Calculated properties

Crystal; Method; Remark; κ_min (Cahill-Pohl, 300 K) [W/(m K)]; κ_min (Cahill-Pohl, high-T limit) [W/(m K)]; Longitudinal speed of sound [km s⁻¹]; Transverse acoustic velocity [km s⁻¹]
Hf0.95Al0.05O1.975 glass; r²SCAN+rVV10; a learned potential made the glass; 0.94; 1.0; 4.88; 2.56
Al0.59Sr0.31Si0.1O1.395 glass; r²SCAN+rVV10; a learned potential made the glass; 1.0; 1.2; 5.81; 3.12
Ta0.8Y0.14Zr0.06O2.33 glass; r²SCAN+rVV10; a learned potential made the glass; 0.75; 0.80; 3.91; 2.23
amorphous Hf83Pb12Si5 oxide; r²SCAN+rVV10; a learned potential made the glass; 0.83; 0.91; 4.38; 2.36
C0.95Si0.05 glass (mass density 3.284 g cm⁻³); r²SCAN+rVV10; a learned potential made the glass; 1.8; 5.7; 15.5; 9.91
Zr0.72Ta0.28O2.14 glass; r²SCAN+rVV10; a learned potential made the glass; 0.96; 1.1; 5.30; 2.68
Hf0.84Lu0.16OxNy glass (N/(N+O) = 0.5); r²SCAN+rVV10; a learned potential made the glass; 0.88; 0.97; 4.67; 2.44
Al0.58Si0.35Ba0.07OxNy glass (N/(N+O) = 0.4); r²SCAN+rVV10; a learned potential made the glass; 1.3; 1.7; 7.65; 4.28
Si–N–H glass (36 at.% Si, 34 at.% N and 30 at.% H, mass density 2.530 g cm⁻³); r²SCAN+rVV10; a learned potential made the glass; 1.5; 2.2; 8.45; 4.75
amorphous Ge40In17Te43; r²SCAN+rVV10; "a learned potential made the glass; its conductivities tend to be high"; 0.34; 0.35; 2.86; 1.58
Ga23Sb30Te47 glass; r²SCAN+rVV10; "a learned potential made the glass; its conductivities tend to be high"; 0.29; 0.29; 2.55; 1.43
Al0.55Ba0.35B0.1O1.325 glass; r²SCAN+rVV10; a learned potential made the glass; 0.81; 0.89; 4.80; 2.53